Crystal, Symmetry, Method, Result
C20H14Co, P-1, r2SCAN+rVV10, net magnetic moment μ 0.00 μB/atom
CeSr2Cs3O6, C2/m, HSE06, calculated direct band gap 0.43 eV
BiPbCsF6, P312, PBEsol, wavenumber of the lowest-lying optical phonon at the Brillouin zone centre (negative if imaginary) -75.12 1/cm; average ε_∞ 2.410; orientationally averaged refractive index in the long-wavelength limit 1.552; optical anisotropy Δn (n_e − n_o) -0.138
NiMo2Ti2, I4/mmm, r2SCAN, avg. Bader vol. (Ti) 10.3 Å³; avg. Bader vol. (Mo) 17.9 Å³; avg. Bader vol. (Ni) 17.6 Å³